DFT results

## tetragonal TaNb2Au [P4mm, No. 99]
r²SCAN results
ρλ product along the least favorable axis: 9.84 ×10⁻¹⁶ Ω m²

## Y2NiGa3 [Pmm2]
r²SCAN results
reflectance at 450 nm: 42 %
reflectance at 550 nm: 47 %
reflectance at 633 nm: 60 %
reflectance at 650 nm: 61 %